- amorphous Ni67Mo19Cu14 (at.%): r2SCAN (remark: a learned potential made the glass) mass density 9.434 g cm⁻³, average coordination number 12.275, average bond length d_avg 2.539 Å, formation energy per atom (E_form) 0.145 eV/atom
- Sr2SnPbSi (space group Pm): r2SCAN ρ 5.626 g cm⁻³, mean nearest-neighbour distance 2.968 Å, lattice constant a 4.192 Å, unit cell dimension b 4.747 Å, c-axis lattice parameter 8.110 Å, conventional unit-cell parameter β 104.6 °
- ZrTi2O (space group Cmmm, no. 65): r2SCAN ρ 5.67 g cm⁻³, signed distance to the hull of all other phases (positive above) -34 meV/atom, total DOS at the Fermi energy 0.57 per eV per atom
- ScHf2O6 (space group P-62m, no. 189): PBEsol ρ 9.54 g cm⁻³, signed distance to the hull of all other phases (positive above) 245 meV/atom, total DOS at the Fermi energy 0.57 per eV per atom
- GaAlTe3 (space group R3c): r2SCAN ρ 5.802 g cm⁻³, mean nearest-neighbour distance 2.763 Å, lattice constant a 7.049 Å, c-axis lattice parameter 19.14 Å, mean distance between the tellurium site and the 4 closest atoms 2.823 Å
- KSr2BiTi4O12 (space group Pmm2, no. 25): r2SCAN ρ 5.44 g cm⁻³, signed distance to the hull of all other phases (positive above) 14 meV/atom, atomization energy per atom 6.03 eV/atom
- MnAg10 (space group C2/m, no. 12): PBEsol ρ 10.41 g cm⁻³, mean nearest-neighbour distance 2.834 Å, lattice constant a 14.60 Å, unit cell dimension b 4.017 Å, c-axis lattice parameter 6.401 Å, conventional unit-cell parameter β 105.4 °
- Hf2TiCo2Si3 (space group Cmcm, no. 63): r2SCAN ρ 8.65 g cm⁻³, signed distance to the hull of all other phases (positive above) 23 meV/atom, atomization energy per atom 5.90 eV/atom, total DOS at the Fermi energy 0.57 per eV per atom
- amorphous Al46Si34La20 oxide: a learned potential mass density 3.474 g cm⁻³, atomic density (N) 73.064 atoms/nm³, average cation coordination number 4.756
- NFO (NiFe2O4) (space group Ima2, no. 46): r²SCAN+U ρ 5.29 g cm⁻³, signed distance to the hull of all other phases (positive above) 24 meV/atom [measured: NiFe2O4 (spinel, Fd-3m): density 5.38 g/cm³ (298 K)]
- DyY2In3O9 (space group P63cm, no. 185): HSE06 ρ 6.59 g cm⁻³, signed distance to the hull of all other phases (positive above) 1 meV/atom
- Sr4TiNb2WO12 (space group I4/mmm): r2SCAN ρ 6.26 g cm⁻³, signed distance to the hull of all other phases (positive above) 67 meV/atom, atomization energy per atom 6.41 eV/atom, total DOS at the Fermi energy 0.20 per eV per atom
- InAlSe2S (space group P61, no. 169): r2SCAN ρ 4.27 g cm⁻³, signed distance to the hull of all other phases (positive above) 8 meV/atom, atomization energy per atom 3.73 eV/atom
- amorphous Si40As24Se36 (at.%): r²SCAN+rVV10 (remark: a learned potential made the glass) mass density 3.570 g cm⁻³, tensile modulus 33.354 GPa, average coordination number 3.033, average bond length d_avg 2.356 Å, formation energy per atom (E_form) -0.155 eV/atom
- amorphous Ta48Si23Hf20Al9 oxide: r²SCAN+rVV10 (remark: a learned potential made the glass) mass density 6.415 g cm⁻³, tensile modulus 90.320 GPa, average cation coordination number 5.222, average bond length d_avg 1.916 Å, formation energy per atom (E_form) -3.136 eV/atom
- amorphous Si71Mg29 oxynitride with 66% N: r²SCAN+rVV10 (remark: a learned potential made the glass) mass density 2.95 g cm⁻³
- LuYGaSbO7 (space group P4122, no. 91): r2SCAN ρ 7.23 g cm⁻³, signed distance to the hull of all other phases (positive above) -4 meV/atom, atomization energy per atom 5.88 eV/atom
- B2 LaIn: r²SCAN+rVV10 ρ 6.92 g cm⁻³, signed distance to the hull of all other phases (positive above) 21 meV/atom, atomization energy per atom 4.08 eV/atom, total DOS at the Fermi energy 0.41 per eV per atom
- Ga32P32O (space group Cm, no. 8), spin polarization neglected: r²SCAN+rVV10 ρ 4.15 g cm⁻³, atomization energy per atom 3.81 eV/atom
- AlTiSe3 (space group Cmc21, no. 36): r²SCAN+rVV10 ρ 4.44 g cm⁻³, signed distance to the hull of all other phases (positive above) 44 meV/atom, atomization energy per atom 4.49 eV/atom, total DOS at the Fermi energy 0.24 per eV per atom
- Cu2C2N2SeS (space group Pc, no. 7), superlattice, 2/2 stacking: HSE06 ρ 3.142 g cm⁻³, mean nearest-neighbour distance 1.496 Å, lattice constant a 5.994 Å, unit cell dimension b 8.010 Å, c-axis lattice parameter 6.919 Å, conventional unit-cell parameter β 112.5 °
- MnSc3S6 (space group R3, no. 146): r2SCAN ρ 3.12 g cm⁻³
- La2Mg2Te5 (space group Pm): r²SCAN+rVV10 ρ 5.22 g cm⁻³, signed distance to the hull of all other phases (positive above) 37 meV/atom, atomization energy per atom 4.20 eV/atom
- Mn2C (space group Pnnm, no. 58): r2SCAN ρ 6.386 g cm⁻³, mean nearest-neighbour distance 1.970 Å, lattice constant a 4.606 Å, unit cell dimension b 4.713 Å, c-axis lattice parameter 2.920 Å, mean distance between the manganese site and the 3 closest atoms 1.972 Å